According to r2SCAN, Fe13Ni3 in Amm2 has a density of 8.07 g/cm³, an energy above competing phases of 15 meV/atom, a cohesive energy of 4.70 eV/atom and a states at Fermi level of 0.67 per eV per atom.
At the HSE06 level, Ca6FNPb2 in Fm-3m, no. 225 shows a lattice constant a of 9.866 Å, a density of 4.757 g/cm³, a mean distance to the nearest neighbour of 2.612 Å and a mean distance from Pb to its 12 nearest neighbours of 3.490 Å.
According to r²SCAN+rVV10 shifted to the HSE06 gap, C38H34Br2P2Pd in P-1, no. 2 has a refractive index at long wavelengths of 1.86, an electronic permittivity of 3.47, a refractive index at 589 nm of 1.93, a birefringence at long wavelengths of 0.033, a birefringence at 589 nm of 0.044 and a Abbe number of 17.
At the CAM-B3LYP level, C3InLuN6 in R3c, no. 161 shows a computed band gap of 7.00 eV.
According to r2SCAN, AlAsCdGe3SSi3(10-11) surface in R3m, no. 160 (remark: may be polar) has a surface energy of 1.11 J/m2.
At the PET-OMAD-S (machine-learned potential) level, HfP2Sc in I4_1/amd, no. 141 (remark: without LO-TO splitting) shows a highest zone-center phonon of 364 cm-1.
At the r2SCAN level, monoclinic MoO4Rb2 shows a hole mass (at 32° from the normal to the bc plane) of 4.8 m_e, a hole mass (at 32° from c) of 7.0 m_e and a hole mass (along b) of 12 m_e.
According to r²SCAN+rVV10, Te2Y in Immm, no. 71 has a volume of 30.4 Å³/atom.